First-principles data

According to HSEsol, Cu11MgHg6Sn5BTe24 (P1) has a total magnetic moment per formula unit of 0.00 μB.
At the HSE06+D3 level, Y2GeI2 (R-3m) shows a total magnetic moment of 0.00 μB/formula unit.